Calculated properties

hexagonal vanadium niobium nitride VNb3N4 in No. 187 was studied in LDA, where its density of states within about 0.2 eV of the Fermi level equals 0.153 states/eV per atom. tetragonal Rh-Pt-Al compound RhPtAl2 in No. 123 was studied in RPBE, where its density of states within about 0.2 eV of the Fermi level equals 0.389 states/eV per atom and its mean Fermi velocity equals 5.846 10⁵ m/s. Within PBEsol, C15 ZrV2 in No. 227 is found to have a density of states within about 0.2 eV of the Fermi level of 1.868 states/eV per atom, a Drude plasma energy (mean over directions) of 4.197 eV and a resistivity times mean free path, ρλ (mean over directions) of 7.608 10⁻¹⁶ Ω m². Within r²SCAN, a (110)-oriented B2 YIr surface (19.1 Å thick) (remark: doubtful) is found to have a density of states within about 0.2 eV of the Fermi level of 0.548 states/eV per atom. TiWCo6 in P-6m2 was studied in PBE, where its density of states within about 0.2 eV of the Fermi level equals 0.941 states/eV per atom. Within optB88-vdW, cubic Ag-Mg-Pd-Sn compound AgMgPdSn in No. 216 is found to have a density of states within about 0.2 eV of the Fermi level of 0.266 states/eV per atom and a mean Fermi velocity of 10.21 10⁵ m/s. Within r²SCAN, TiMo in Pm-3m is found to have a density of states within about 0.2 eV of the Fermi level of 1.711 states/eV per atom, a mean Fermi velocity of 4.272 10⁵ m/s, a Drude plasma energy (mean over directions) of 8.529 eV and a resistivity times mean free path, ρλ (mean over directions) of 3.677 10⁻¹⁶ Ω m². Within PBEsol+SOC, copper is found to have a density of states within about 0.2 eV of the Fermi level of 0.304 states/eV per atom and a mean Fermi velocity of 10.84 10⁵ m/s. tetragonal Co-Ga-Sn compound Co2GaSn in No. 123 (at 3 GPa) was studied in PBEsol (remark: doubtful: the average over energy may be far from the value at the Fermi level itself, and can even change the other way), where its density of states within about 0.2 eV of the Fermi level equals 0.469 states/eV per atom and its spin polarisation near the Fermi level equals 14.70 %. Within r²SCAN, rhombohedral dibarium nitride in No. 166 (at 2 GPa) is found to have a density of states within about 0.2 eV of the Fermi level of 0.576 states/eV per atom, a mean Fermi velocity of 2.963 10⁵ m/s, a Drude plasma energy (mean over directions) of 2.205 eV, a Drude plasma energy (in the basal plane) of 2.612 eV, a Drude plasma energy (along c) of 0.969 eV and a resistivity times mean free path, ρλ (mean over directions) of 32.58 10⁻¹⁶ Ω m². breithauptite (nickel monoantimonide) was studied in PBE, where its density of states within about 0.2 eV of the Fermi level equals 0.541 states/eV per atom and its mean Fermi velocity equals 5.890 10⁵ m/s. Within r²SCAN, D022 vanadium trialuminide (at 12 GPa) (remark: doubtful) is found to have a density of states within about 0.2 eV of the Fermi level of 0.142 states/eV per atom.